Computed values

Rb2MnTiCl6 in Pmma; r²SCAN+U+rVV10; cell volume V (Z = 2): 523.0 Å³
melilite-type Tm2Be2GeO7; r²SCAN; cell volume V: 253.7 Å³; number of atoms in the cell: 24; volume per atom: 10.57 Å³
As1 Ga3 P2 in Pmn2_1; LDA; cell volume V: 249.5 Å³; number of atoms in the cell: 12
Ge1 N8 Si3 Sn1 Zr1 in R3m; PBEsol; cell volume V (hexagonal axes): 431.5 Å³; number of formula units Z: 3
Ta2Cr3Ru in R-3m; PBEsol; cell volume V (hexagonal axes, Z = 3): 249.4 Å³; volume per atom: 13.86 Å³
CdZnTeS in R3m; r²SCAN; cell volume V (hexagonal axes): 322.9 Å³; number of formula units Z: 3; volume per atom: 26.91 Å³
Fe1 Ni3 Pt2 in P4/mmm; PBEsol; cell volume V: 73.48 Å³; number of atoms in the cell: 6
Ba3 Cl4 Cs2 Ge1 in I4/mmm; HSEsol; cell volume V: 742.4 Å³; number of formula units Z: 2; volume per atom: 37.12 Å³
C1 Ca2 Hg2 Se1 in P-6; PET-OMat-S (machine-learned potential); cell volume V: 402.7 Å³; number of atoms in the cell: 18
Ag1 Al1 Mo2 Ru4 in R-3m; r²SCAN; cell volume V (hexagonal axes, 24 atoms): 346.9 Å³
Al1 C1 W2 in P6_3/mmc; vdW-DF3-opt1; cell volume V (Z = 2): 105.8 Å³
Ac1 K1 O2 in C2/c; r²SCAN; cell volume V (Z = 8): 631.7 Å³
Mo in Im-3m; rSCAN; cell volume V (2 atoms): 31.22 Å³
As1 Sc5 Te5 in C2/m; r²SCAN; cell volume V (Z = 2): 581.2 Å³
Mo1 Si8 Ta1 W2 in P2/m; LDA; cell volume V (12 atoms): 160.5 Å³
F10 Mg1 Mn2 in C2; PBE+U; cell volume V: 347.6 Å³; number of atoms in the cell: 26